First-principles data

Q: What does DFT (r2SCAN) give for SrZnAsH in P4/nmm?
A: The energy above hull is 64 meV/atom, the cohesive energy is 2.90 eV/atom and the density is 5.03 g/cm³.

Task: estimate the r2SCAN+U result for CoNb2(P2O7)3 in P21/c.
Answer: energy above hull 0.0 meV/atom and density 3.19 g/cm³

Q: What does DFT (r2SCAN) give for Sr2PbO4-type cadmium stannate?
A: The energy above hull is 0.0 meV/atom, the cohesive energy is 3.94 eV/atom, the density is 7.62 g/cm³ and the formation energy with spin-orbit coupling is -1.544 eV/atom.

Task: estimate the r2SCAN+rVV10 result for Li2SrCaBr6 in R3.
Answer: energy above hull 34 meV/atom, cohesive energy 3.71 eV/atom and density 3.64 g/cm³